crystal, space group, system, functional, remark, heat of solution from its element [eV], change of volume [Å³ per solute atom], strongest binding with a neighbouring vacancy [eV]
β-Sn, I41/amd, dilute Ta impurity, r2SCAN meta-GGA, it replaces Sn, 2.06, -5.7, -0.09